Calculated properties

At the DFT (r2SCAN) level, Be1 Ge2 N4 Zn1 (#82) shows a magnitude of CQ(Be) of 0.141 MHz, a highest-frequency Be NQR line of 0.071 MHz, a Vzz(N) of 3.59 ×10²¹ V/m², a ηQ(N) of 0.99, a magnitude of CQ(N) of 1.77 MHz and a highest-frequency N NQR line of 1.77 MHz.